Formula  Space group  Functional  Elastic shear modulus [GPa]  Young's modulus E [GPa]  ν  D_calc [g cm⁻³]  Bulk modulus (K) [GPa]  Universal anisotropy factor AU
C12H8CdN10S2  Aea2, #41  r2SCAN+rVV10  7.7  19.8  0.28  1.92  13.8  0.62
C6H4MoN6O8Zn2  I-42m, #121  r2SCAN+rVV10  4.3  10.6  0.25  1.98  2.6  8.6